DFT results

When Y$_{4}$InGaN$_{2}$ (P$\bar{6}$m2, no. 187) is calculated with MS0, the volume of the unit cell is 163.5 Å³ and the number of formula units Z is 1.